Computed values

formula, space group, system, method, remark, result
beta-sodium metagallate, -, Mg_Ga, r²SCAN with HSE06 band edges, further charges may be stable, unpaired electrons (charge 0) 1; unpaired electrons (charge -1) 0.00
cubic barium difluoride, "Fm-3m, no. 225", K_Ba, r²SCAN with HSE06 band edges, further charges may be stable, unpaired electrons (charge 0) 1; unpaired electrons (charge -1) 0.00
scandium triiodide, "R-3, no. 148", Li_i, r²SCAN+rVV10 with HSE06 band edges, further charges may be stable, unpaired electrons (charge +1) 0.00; unpaired electrons (charge 0) 1
Cd5OS4, "I-4m2, no. 119", O_i, r²SCAN with HSE06 band edges, -, unpaired electrons (charge +1) 1; unpaired electrons (charge 0) 0.00; unpaired electrons (charge -1) 1
Nb2P4O15, "P21, no. 4", "Mo_Nb, at (0.22, 0.98, 0.9), Wyckoff 2a", r²SCAN with HSE06 band edges, "Its formation energy is below zero at every Fermi level, so either the crystal takes up this defect in bulk, or a competing phase that would limit it isn't listed", unpaired electrons (charge +1) 0.00; unpaired electrons (charge 0) 1
Sr2BiScO6, "P21/c, no. 14", "V_O, atomic position 4e: 0.25, 0.71, 0.04", r²SCAN with HSE06 band edges, further charges may be stable, unpaired electrons (charge +2) 0.00; unpaired electrons (charge +1) 1; unpaired electrons (charge 0) 0.00
Rb2(OH)Br, "P21/m, no. 11", H_i, r²SCAN+rVV10 with HSE06 band edges, -, unpaired electrons (charge +1) 0.00; unpaired electrons (charge 0) 1; unpaired electrons (charge -1) 0.00
BeCN2, I-4m2, Fe on Be's site, r²SCAN with HSE06 band edges, further charges may be stable, unpaired electrons (charge +1) 5; unpaired electrons (charge 0) 4; unpaired electrons (charge -1) 3; unpaired electrons (charge -2) 2; unpaired electrons (charge -3) 5
La2Pd2O5, "P42/m, no. 84", H_i, r²SCAN with HSE06 band edges, -, unpaired electrons (charge +1) 0.00; unpaired electrons (charge -1) 2
tetragonal SrHfO3, I4/mcm, "N on O's site, site 4a at 0 0 0.25", r²SCAN with HSE06 band edges, "The perfect crystal gains by a distortion that a defect or a carrier set off in another calculation, so it is probably unstable at 0 K, and these numbers are for the undistorted form", unpaired electrons (charge +3) 2; unpaired electrons (charge +2) 1; unpaired electrons (charge +1) 0.00; unpaired electrons (charge 0) 1; unpaired electrons (charge -1) 0.00
NaTa3O8, "Ibam, no. 72", "Na_Ta, 8j site at (0.24, 0.26, 0)", r²SCAN with HSE06 band edges, -, unpaired electrons (charge +3) 1; unpaired electrons (charge +2) 0.00; unpaired electrons (charge +1) 1; unpaired electrons (charge 0) 2; unpaired electrons (charge -1) 1
Al17O21N3, "P1, no. 1", "Si_Al, at (0.65, 0.66, 0.68), Wyckoff 1a", r²SCAN with HSE06 band edges, further charges may be stable, unpaired electrons (charge +1) 0.00; unpaired electrons (charge 0) 1
Ba4TiSb4, "P42/nmc, no. 137", Sn_Sb, r²SCAN+rVV10 with HSE06 band edges, -, unpaired electrons (charge 0) 1; unpaired electrons (charge -1) 0.00
ordered PbZr0.5Ti0.5O3, "R3m, no. 160", Co_Ti, r²SCAN with HSE06 band edges, further charges may be stable, unpaired electrons (charge +2) 3; unpaired electrons (charge +1) 2; unpaired electrons (charge 0) 1; unpaired electrons (charge -1) 0.00; unpaired electrons (charge -2) 3
ordered Sr0.75Ca0.25O, "Cmmm, no. 65", V_Ca, r²SCAN with HSE06 band edges, -, unpaired electrons (charge -1) 1; unpaired electrons (charge -2) 0.00
PdGeO4, C2/m, Cr on Pd's site, r²SCAN+rVV10 with HSE06 band edges, -, unpaired electrons (charge +1) 1; unpaired electrons (charge 0) 2; unpaired electrons (charge -1) 3
PtIn6Ge2O9, "Fm-3m, no. 225", Pt_In, r²SCAN with HSE06 band edges, -, unpaired electrons (charge -2) 1; unpaired electrons (charge -3) 0.00
Na2Ge3P3, "C2/m, no. 12", "V_P, 4i Wyckoff site with reduced coordinates (0.25, 0, 0.8)", r²SCAN with HSE06 band edges, -, unpaired electrons (charge +1) 0.00; unpaired electrons (charge 0) 1; unpaired electrons (charge -1) 0.00
scheelite lanthanum orthoniobate, -, V_Nb, r²SCAN with HSE06 band edges, -, unpaired electrons (charge +2) 1; unpaired electrons (charge +1) 0.00; unpaired electrons (charge 0) 1; unpaired electrons (charge -1) 2; unpaired electrons (charge -2) 1
AgPS, "Pnma, no. 62", V_P, r²SCAN with HSE06 band edges, -, unpaired electrons (charge +1) 0.00; unpaired electrons (charge 0) 1; unpaired electrons (charge -1) 0.00
ferroelectric LN, "R3c, no. 161", Ru_Nb, r²SCAN with HSE06 band edges, -, unpaired electrons (charge -3) 0.00
AgZnGaTe3, "Cm, no. 8", "V_Te, at (0.5, 0, 0.73), Wyckoff 2a", r²SCAN+rVV10 with HSE06 band edges, -, unpaired electrons (charge 0) 0.00; unpaired electrons (charge -1) 1; unpaired electrons (charge -2) 0.00
NdCuS2, "P21/c, no. 14", "V_S, atomic position 4e: 0.41, 0.12, 0.72", r²SCAN with HSE06 band edges, -, unpaired electrons (charge +2) 0.00; unpaired electrons (charge 0) 0.00; unpaired electrons (charge -1) 1; unpaired electrons (charge -2) 0.00
LiGeBO4, I-4, Be on B's site, r²SCAN with HSE06 band edges, further charges may be stable, unpaired electrons (charge 0) 1; unpaired electrons (charge -1) 0.00
indium tribromide, "R-3, no. 148", Mg_In, r²SCAN+rVV10 with HSE06 band edges, further charges may be stable, unpaired electrons (charge 0) 1; unpaired electrons (charge -1) 0.00
Ba2CaAl2P4, "C2/m, no. 12", vanadium atom occupying an Al lattice site, r²SCAN+rVV10 with HSE06 band edges, -, unpaired electrons (charge +2) 0.00; unpaired electrons (charge +1) 1; unpaired electrons (charge 0) 2
Ca2Ge3O8, "C2/m, no. 12", "Co_Ge, at (0, 0, 0), Wyckoff 2a", r²SCAN with HSE06 band edges, -, unpaired electrons (charge +1) 2; unpaired electrons (charge 0) 1; unpaired electrons (charge -1) 0.00; unpaired electrons (charge -2) 3
Ga2GeTe, "I-42d, no. 122", Ni_Ga, r²SCAN+rVV10 with HSE06 band edges, -, unpaired electrons (charge 0) 1; unpaired electrons (charge -1) 2; unpaired electrons (charge -2) 1
double perovskite barium magnesium tungstate, "Fm-3m, no. 225", Co_Mg, r²SCAN with HSE06 band edges, further charges may be stable, unpaired electrons (charge +3) 2; unpaired electrons (charge +1) 4; unpaired electrons (charge 0) 3; unpaired electrons (charge -1) 2
scheelite-type CaZnF4, -, Ca_Zn, r²SCAN with HSE06 band edges, -, unpaired electrons (charge +1) 1; unpaired electrons (charge 0) 0.00
delafossite copper(I) gallium oxide, "R-3m, no. 166", O_i, r²SCAN with HSE06 band edges, -, unpaired electrons (charge +1) 1; unpaired electrons (charge 0) 2; unpaired electrons (charge -1) 1
defect chalcopyrite zinc gallium sulfide, -, N_S, r²SCAN with HSE06 band edges, -, unpaired electrons (charge +2) 1; unpaired electrons (charge +1) 0.00; unpaired electrons (charge 0) 1; unpaired electrons (charge -1) 0.00